Crystal  Space group  Functional  Result
ThCr2Si2-type SmCo2P2  -  GGA-PBEsol  unit cell volume 139.2 Å³; number of atoms in the cell 10; volume per atom 13.92 Å³
Pd2CuGa  I4/mmm  r²SCAN  unit cell volume (Z = 2) 109.5 Å³
InScN2  Pmmn  PET-MAD-S 1.6 (machine-learned potential)  unit cell volume 95.43 Å³; number of formula units Z 2
CsAgZrTe3  P21/m  r2SCAN+rVV10  unit cell volume (Z = 2) 407.8 Å³
TcIrAl3  I4mm  revTPSS  unit cell volume 138.3 Å³; number of formula units Z 2; volume per atom 13.83 Å³
In2Al5GaTe4S4  Cm  HSE06+D3  unit cell volume (32 atoms) 874.8 Å³
HfNb2VN4  P3m1  HSE12+SOC  unit cell volume 81.24 Å³; number of atoms in the cell 8
Mn3CrPN5  P21  r²SCAN  unit cell volume (20 atoms) 223.6 Å³
Au2TiAl  P4/mmm  r²SCAN  unit cell volume 65.90 Å³; number of formula units Z 1; volume per atom 16.47 Å³
HgP4  P41212  r²SCAN  unit cell volume 419.7 Å³; number of atoms in the cell 20
KLaHf2O6  Pmm2  MACE-MPA-0 (machine-learned potential)  unit cell volume 141.2 Å³; number of formula units Z 1
TlHF2  R-3m  r²SCAN  unit cell volume (hexagonal axes, 12 atoms) 232.9 Å³
NaNbO2  P3m1  SevenNet-0 (machine-learned potential)  unit cell volume 101.8 Å³; number of formula units Z 2
ordered In0.5Ga0.5N  R3m  GGA-PBEsol  unit cell volume (hexagonal axes) 160.9 Å³; number of atoms in the cell 12; volume per atom 13.40 Å³
CaCu2Al  R-3m  r²SCAN  unit cell volume (hexagonal axes) 231.1 Å³; number of formula units Z 3; volume per atom 19.26 Å³
LaAgMgSe3  Pmmn  r2SCAN+rVV10  unit cell volume (12 atoms) 315.5 Å³; volume per atom 26.29 Å³
Ti7CN6  R-3m  GGA-PBEsol  unit cell volume (hexagonal axes) 393.7 Å³; number of formula units Z 3
Nb3Cu  Cmmm  GGA-PBEsol  unit cell volume 128.4 Å³; number of atoms in the cell 8; volume per atom 16.05 Å³
Cu2Co3PdSe8  R3m  r²SCAN  unit cell volume (hexagonal axes, 42 atoms) 769.9 Å³; volume per atom 18.33 Å³
InAl2N3  Cm  PET-OMat-S (machine-learned potential)  unit cell volume 295.5 Å³; number of formula units Z 4
cobalt digermanide  Fm-3m  r²SCAN  unit cell volume 175.3 Å³; number of formula units Z 4
K2CaTa2O7  I4/mmm  GGA-PBEsol  unit cell volume (24 atoms) 338.3 Å³
Li2Zn4PtNi  R-3m  GGA-PBE  unit cell volume (hexagonal axes) 323.7 Å³; number of atoms in the cell 24
ThTaN3  Pm-3m  r2SCAN+rVV10  unit cell volume 65.75 Å³; number of atoms in the cell 5